Computed values

r2SCAN+rVV10 run on Ba2Sb2O7 (Imma) finished: magnetization M = 0.00 μB/atom
DFT-r2SCAN run on Sr3AuAl3Ge2 (No. 189) finished: ε2^inter(3 eV) = 16, ε2^inter(5 eV) = 4.4
DFT-HSE06 run on RbKAuAs (No. 11) (remark: doubtful: it includes the strain energy of another functional's geometry) finished: E_form = -0.54 eV/atom
DFT-HSE06 run on Ag2SnTe2S (Cmc21), interstitial H (remark: further charges may be stable) finished: (+1/-1) charge transition level above the VBM = 0.52 eV, (+1/-1) charge transition level below the CBM = 0.07 eV
DFT-r2SCAN run on La2Ni2Zn (No. 71) finished: main component Vzz of the EFG tensor at La = -8.20 ×10²¹ V/m², ηQ(La) = 0.68, abs(CQ) for La = 40.9 MHz, highest NQR transition frequency for La = 8.32 MHz, main component Vzz of the EFG tensor at Ni = 6.18 ×10²¹ V/m², ηQ(Ni) = 0.01
DFT-r2SCAN run on β-silicon triboride, (011) facet, terminated by 2 B, with SiB3 beneath finished: surface energy per unit area = 2.79 J/m2
DFT-r2SCAN run on LaCu2In2 (No. 12) finished: hyperbolic bandwidth = 0.00 eV, mean ε2 over 800–2500 nm (interband only, no Drude term) = 32
DFT-PBEsol run on LaAuSb2 (No. 129) finished: frequency of the lowest Γ-point optical mode (negative values denote imaginary frequencies) = 38.39 cm-1
r2SCAN+U+rVV10 run on Fe2SnBr6Cl2 (P-3) finished: electron mass m* in the basal (ab) plane = 5.7 m_0
LAK run on Ba16Sr16Mg15SiP32 (No. 8) finished: E_form = -1.10 eV/atom
r2SCAN+rVV10 run on BiGaTe (Cm) finished: interlayer distance in the bulk crystal = 7.36 Å, shortest interlayer contact distance d_min = 3.97 Å
DFT-r2SCAN run on ErCoGa (No. 62) finished: compression modulus = 85 GPa